Simulation summary

crystal	symmetry	theory	result
CaY2Ir9	R-3m	r2SCAN	product of resistivity and electron mean free path along the least favourable axis 16.2 ×10⁻¹⁶ Ω m²
BaNi3As2	C2/m	r2SCAN	product of resistivity and electron mean free path along the least favourable axis 40.8 ×10⁻¹⁶ Ω m²
RuLa<sub>3</sub>Sb	Pnma, No. 62	r2SCAN+rVV10	product of resistivity and electron mean free path along the least favourable axis 87.5 ×10⁻¹⁶ Ω m²
NbHf<sub>2</sub>ScC<sub>4</sub>	P2/m, No. 10	r2SCAN	product of resistivity and electron mean free path along the least favourable axis 29.4 ×10⁻¹⁶ Ω m²
Nb2Ru3Pd3	Pmmm	r2SCAN	product of resistivity and electron mean free path along the least favourable axis 17.8 ×10⁻¹⁶ Ω m²
CaMgAg2Al2	P-3m1	r2SCAN	product of resistivity and electron mean free path along the least favourable axis 23.2 ×10⁻¹⁶ Ω m²
Cu<sub>3</sub>Pd<sub>4</sub>Sb	Pmma, No. 51	r2SCAN	product of resistivity and electron mean free path along the least favourable axis 17.1 ×10⁻¹⁶ Ω m²
Cu<sub>3</sub>AgS<sub>3</sub>	R-3, No. 148	r2SCAN	product of resistivity and electron mean free path along the least favourable axis 26.5 ×10⁻¹⁶ Ω m²
Pt<sub>4</sub>IrRh<sub>7</sub>	P-3m1, No. 164	r2SCAN	product of resistivity and electron mean free path along the least favourable axis 7.40 ×10⁻¹⁶ Ω m²; spin polarization of the current -1 %
Ir<sub>3</sub>Rh<sub>3</sub>V<sub>2</sub>	Pmmm, No. 47	r2SCAN	product of resistivity and electron mean free path along the least favourable axis 11.6 ×10⁻¹⁶ Ω m²
InRh<sub>4</sub>Ca<sub>2</sub>Ge<sub>3</sub>	P-4m2, No. 115	r2SCAN	product of resistivity and electron mean free path along the least favourable axis 27.3 ×10⁻¹⁶ Ω m²
BiIn<sub>2</sub>	Cmcm, No. 63	r2SCAN+rVV10	product of resistivity and electron mean free path along the least favourable axis 12.7 ×10⁻¹⁶ Ω m²